Computed values

| Compound | Symmetry | Method | Remark | Net magnetic moment [μB per formula unit] |
|---|---|---|---|---|
| B₂Ir₂Zn | I4/mmm | r2SCAN meta-GGA | - | 0.00 |
| MoTlOCl4 | C2 | vdW-DF-C09 | another spin order may be lower | 1.00 |
| Cs₂F₂₄K₄Na₂Rb₆Si₄Te₃ | R-3m | r2SCAN meta-GGA | - | 0.00 |
| BaMnSbSn | Cmcm | DFT-LDA | doubtful: the result may owe much to the strain of another method's geometry; another spin order may be lower | 3.65 |